Computed values

cubic KTaO3 (211) surface (space group Pm-3m)
functional: r²SCAN+rVV10
specific surface energy: 1.31 J/m^2

orthorhombic BaIn2Bi (space group Cmcm)
functional: r²SCAN+rVV10
maximum ρλ over the transport axes: 31.9 ×10⁻¹⁶ Ω m²

triclinic Be2B6O11 (space group P1)
functional: r2SCAN
density ρ: 3.19 g/cc
decomposition energy (negative if stable): 31 meV per atom
E_coh: 6.63 eV per atom

tetragonal Ca2ZnGe2O7 (space group P-421m), p-type transport
functional: r²SCAN + spin-orbit coupling
300 K Seebeck coefficient when doped to 1e+18 carriers per cubic centimeter: 735 μV/K
300 K Seebeck coefficient when doped to 1e+19 carriers per cubic centimeter: 536 μV/K
300 K Seebeck coefficient when doped to 1e+20 carriers per cubic centimeter: 339 μV/K
300 K Seebeck coefficient when doped to 1e+21 carriers per cubic centimeter: 147 μV/K

cubic Ba8Pd4Sc3O18 (space group Pm-3m)
functional: r2SCAN
atomic volume: 16.6 Å^3/atom

non-crystalline O60In40, B_In, mean over sites, Fermi level at the valence band's top, against α-rhombohedral B and tetragonal In
functional: r2SCAN
remark: the same calculation in HSE06 failed its lab check; a learned potential made the glass
E_form for charge state +1: -1.61 eV
E_form for charge state 0: -1.37 eV

orthorhombic CaMnB4 (space group Pbam)
functional: r2SCAN
mean Bader atomic volume of calcium: 10.6 Å^3
mean Bader atomic volume of manganese: 9.8 Å^3
mean Bader atomic volume of boron: 9.4 Å^3

non-crystalline Si0.75Ca0.25O0.68N0.71
functional: r²SCAN+rVV10
remark: a learned potential made the glass; this method failed its lab check; its conductivities tend to be low
harmonic (Allen-Feldman) thermal conductivity at 100 K: 0.430 W m-1 K-1
harmonic (Allen-Feldman) thermal conductivity at 150 K: 0.633 W m-1 K-1
harmonic (Allen-Feldman) thermal conductivity at 200 K: 0.780 W m-1 K-1
harmonic (Allen-Feldman) thermal conductivity at 250 K: 0.887 W m-1 K-1
harmonic (Allen-Feldman) thermal conductivity at 400 K: 1.08 W m-1 K-1
harmonic (Allen-Feldman) thermal conductivity at 500 K: 1.14 W m-1 K-1

trigonal LiSc2PSe2 (space group P-3m1)
functional: r²SCAN+rVV10
E_f: -1.78 eV per atom

cubic Hf3Zn3N (space group Fd-3m), dilute O_N
functional: r2SCAN
dissolution energy at saturation: 0.38 eV
volume difference relative to the pure host: 0.5 Å³ per solute atom

Ta-terminated aluminium diboride-type tantalum diboride (0001) covered by AgMg(110)
functional: r²SCAN+rVV10
reversible work per unit area to separate the interface into two free surfaces: 3.06 J/m^2
W_adh (upper limit 2 × metal surface energy): 2.18 J/m^2
contact angle θ: 0 degrees
equilibrium interfacial distance d0: 2.43 Å

monoclinic Ag2Ga2Se3S (space group C2)
functional: r2SCAN
bulk modulus: 52 GPa

orthorhombic Y3Rh3Si2 (space group Pnma)
functional: r2SCAN
DOS(EF): 0.50 per eV per atom

non-crystalline In2O3–ZnO–Al2O3 (79.6 mol% In2O3, 14.8 mol% ZnO, 5.6 mol% Al2O3)
functional: r²SCAN+rVV10
remark: a learned potential made the glass
density ρ: 6.681 g/cc
Young's modulus: 113.062 GPa
mean number of nearest neighbours around a cation: 5.518
mean bond length: 2.135 Å
formation energy per atom (E_form): -1.854 eV per atom

trigonal Ga4Al2PSb5 (space group P3m1)
functional: r2SCAN
softest optical mode frequency at q = 0 (negative if unstable): 32.68 1/cm

monoclinic C3H9ClOPdS (space group P21/c)
functional: HSE06
calculated band gap: 4.15 eV